Computed values

| Compound | Space group | System | Functional | Remark | Result |
|---|---|---|---|---|---|
| CaPd4Y3 | P4/mmm | - | DFT-r2SCAN | - | imaginary part of the dielectric constant due to interband transitions at 0.5 eV 19; imaginary part of the dielectric constant due to interband transitions at 0.75 eV 6.9; imaginary part of the dielectric constant due to interband transitions at 1 eV 10; imaginary part of the dielectric constant due to interband transitions at 1.25 eV 16; imaginary part of the dielectric constant due to interband transitions at 1.5 eV 15; imaginary part of the dielectric constant due to interband transitions at 2 eV 7.5 |
| AgNi2Ta | P4/mmm | - | MACE-MPA-0 (machine-learned potential) | - | softest optical mode frequency at q = 0 (negative if unstable) 88.06 cm⁻¹ |
| ordered Sc3.5In1.5N | Cmmm | - | DFT-r2SCAN | - | rms vibrational amplitude of scandium along a single axis at T = 298 K 0.074 Å; rms vibrational amplitude of indium along a single axis at T = 298 K 0.079 Å; rms vibrational amplitude of nitrogen along a single axis at T = 298 K 0.071 Å |
| Al2BiHgLiTe3 | Pmm2 | - | HSE06 with spin-orbit coupling | - | HSE06 band-gap energy (SOC included) 0.07 eV; spin splitting at the top of the valence band with the HSE06 hybrid functional 73 meV; coefficient of the k-linear term in the valence-band-edge spin splitting calculated with HSE06 3.99 eV Å; Rashba contribution to the spin texture at the valence band edge (HSE06) 66 %; fraction of the valence-band-edge spin texture along a single axis (HSE06) 98 %; HSE06 overall share of valence-band-edge spins along a single axis 93 % |
| Sc2AuSi3 | P-6m2 | - | DFT-r2SCAN | doubtful: it relaxed to a cell whose proportions differ from the given one's by over 8% | atomic volume 17.7 A^3/atom |
| ZnAu2Al | Cm | - | vdW-DF3-opt1 | doubtful: it includes the strain energy of another functional's geometry | ΔEf -0.29 eV atom⁻¹ |
| Ti4Mn3Co | P4/mmm | - | DFT-r2SCAN | - | L* value 77; CIELAB a* 1; CIELAB b* (+ yellow, − blue) -2; colour coordinate C* (CIELAB) 2 |
| InLa2Pt2 (1 0 0) surface | P4/mbm | 3.9 Å film | DFT-HSE06 | doubtful | D(E) averaged from about 0.2 eV below to about 0.2 eV above EF 0.633 states/eV per atom |
| Bi5Sn2Sr4 | P2/m | - | r²SCAN+rVV10 | - | Fermi-level density of states 0.42 per eV per atom |
| CCo2SiZr | Cmcm | - | DFT-HSE06 | - | calculated energy band gap 0.00 eV |
| ClHoO4Sb2 | P4/mmm | - | r²SCAN+SOC | - | maximum site-projected spin moment 3.813 μ_B; maximum absolute m_orb over all atomic sites 0.977 μ_B |
| Rb2SiTe2Se | C2/m | - | r²SCAN+rVV10 | - | VB1–VB2 splitting 0.05 eV |